First-principles data

r2SCAN+rVV10 run on copper(110)/tetragonal zirconia(101) junction, coincidence cell 2 finished: shortest nearest-neighbour distance across the interface = 2.00 Å, interface dipole = 0.593 eV
r2SCAN+rVV10 run on silicon carbide (100) (F-43m)/lanthanum nitride (100) junction finished: shortest nearest-neighbour distance across the interface = 1.26 Å
r2SCAN+rVV10 run on PtIn2(111)/titanium dioxide (112) (I4_1/amd) junction finished: shortest nearest-neighbour distance across the interface = 2.23 Å, interface dipole = -1.10 eV
r2SCAN+rVV10 run on NbPd3(001)/tetragonal germanium dioxide (100) junction, coincidence cell 2 finished: shortest nearest-neighbour distance across the interface = 1.79 Å, interface dipole = -0.982 eV